First-principles data

PbMoF6 [Fm-3m] by GGA-PBEsol (remark: another spin order may be lower) → total spin moment per formula unit 2.0 μB
MgCoCrO4 [Pnma] by PBE+U (remark: another spin order may be lower) → total spin moment per formula unit 3.00 μB